## NTaTi (space group P-3m1)
PET-MAD-S 1.6 (machine-learned potential) results
conventional cell volume: 77.21 Å³
number of formula units Z: 2